Computed values

With LDA, we obtain for ordered Zr0.5Hf0.5N (space group P4/mmm) a cell volume V (4 atoms) of 45.26 Å³.

With PET-OMat-S (machine-learned potential), we obtain for YPt5 (space group Cm) a cell volume of 211.9 Å³ and a number of atoms in the cell of 12.